| formula | space group | system | method | remark | result |
|---|---|---|---|---|---|
| NbTi₂Se₆ | C2/m | - | r²SCAN+rVV10 | - | G 18.9 GPa; Young modulus 48.6 GPa; Poisson's ratio (μ) 0.28; ρ 5.40 g cm⁻³; incompressibility K 32.0 GPa; universal anisotropy index A^U 8.0 |
| Fe₂MgSb₂O₉ | Pnma | - | r²SCAN+U | - | ρ 4.66 g cm⁻³; decomposition energy (negative if stable) 325 meV per atom |
| Cu5In | C2/m | +1.5% biaxial strain in the (001) plane | PBEsol | - | minimum optical phonon frequency ω_min at the Γ point (imaginary modes negative) 81.60 cm-1 |
| Zn₃Na₂Cl₈ | R3̄m | - | HSE06 | - | calculated direct gap E_g^dir 5.55 eV; calculated electronic band gap E_g with SOC included 5.50 eV |
| RhSrF₆ | R3̄ | - | r2SCAN | - | mean Bader atomic volume of strontium 17.8 Å3; mean Bader atomic volume of fluorine 15.8 Å3 |
| ZnCdSb₂ | P2₁/c | temperature: 300 | Boltzmann equation in r²SCAN+rVV10 | - | orientation-averaged phonon thermal conductivity at 300 K from r²SCAN Boltzmann transport calculations 1.10 W/(m·K); r2SCAN BTE phonon thermal conductivity κ_ph in the direction of poorest heat conduction at 300 K 0.99 W/(m·K); ratio of maximum to minimum directional lattice thermal conductivity at 300 K from the Boltzmann transport equation with the r2SCAN functional 1.28; average phonon linewidth-to-frequency ratio at 300 K from the Boltzmann transport equation with r2SCAN 4.82 %; off-diagonal share of the lattice thermal conductivity at 300 K from r2SCAN Boltzmann transport 13.87 % |
| LiCmCl4 | I41/a | - | HSE06 | - | calculated direct gap E_g^dir 5.87 eV; calculated electronic band gap E_g with SOC included 5.39 eV |
| Cu₈W | I4/mmm | - | PBEsol | - | atomic volume 12 Å³/atom |
| hexagonal Co(101̄0) contact on CaHBr(001) | - | - | r²SCAN+rVV10 with HSE06 band edges | this method failed a lab check: a barrier's change between two metals on one substrate | n-type barrier height 1.42 eV; p-type barrier height 3.73 eV |
| PtSe₂(0001)/AgInO₂(011̄2) | - | - | r²SCAN+rVV10 | - | smallest cross-interface atomic separation 2.87 angstrom; interface dipole (ID) -0.136 eV |
| GaCdPS | R3m | cadmium-site vacancy (VCd) | r²SCAN with HSE06 band edges | further charges may be stable | zero-phonon transition energy for electron capture by the q = -1 defect 0.98 eV; Franck-Condon shift d_FC for capture of an electron by a center of charge -1 0.55 eV; mean phonon energy ħω for electron capture at q = -1 23 meV; lower bound to the Huang-Rhys S factor for electron capture at a centre in charge state -1 24.0; classical NMP barrier (e⁻ capture, initial charge state -1) 0.08 eV; E_em (radiative e⁻ capture, initial charge -1) 0.43 eV |
| Zn₂Ru₄ZrGe | P4/mmm | - | r2SCAN | - | mean Bader atomic volume of zirconium 12.1 Å3; mean Bader atomic volume of ruthenium 16.9 Å3; mean Bader atomic volume of zinc 11.3 Å3; mean Bader atomic volume of germanium 12.8 Å3 |
| Bi₂OS₂(001)/SrTiN₂(001) | - | - | r²SCAN+rVV10 | - | work of separation per unit area 0.89 J m-2; smallest cross-interface atomic separation 2.98 angstrom; interface dipole (ID) 1.84 eV |
| CsCaHCl2 | P4/mmm | - | HSE06 | - | calculated E_gap 4.7 eV |
| AlRuNiV | F4̄3m | - | r2SCAN | - | ε″ (interband, 0.5 eV) 33; ε″ (interband, 0.75 eV) 47; ε″ (interband, 1 eV) 33; ε″ (interband, 1.25 eV) 31; ε″ (interband, 1.5 eV) 27; ε″ (interband, 2 eV) 23 |
| CaAlO₄B | Ccc2 | - | r²SCAN (on a learned potential's structures, which DFT didn't relax again where its forces were small, with any size correction from that potential's own relaxations) | - | copper interstitial migration energy along the most favorable pathway 0.876 eV |